Simulation summary

According to r²SCAN+rVV10, Sc2Mg3Ru (space group P4/mmm, #123) has a cell volume (6 atoms) of 124.9 Å³. At the PET-OMAD-S (machine-learned potential) level, Y2In2AlN5 (space group R-3m, #166) shows a cell volume (hexagonal axes, Z = 3) of 371.2 Å³. According to DFT (LDA), U2IrC2 (space group I4/mmm) has a cell volume of 142.8 Å³, a number of atoms in the cell of 10 and a volume per atom of 14.28 Å³. At the DFT (r2SCAN) level, Na3F2Cl (space group C2/m, #12) shows a cell volume (24 atoms) of 371.1 Å³ and a volume per atom of 15.46 Å³.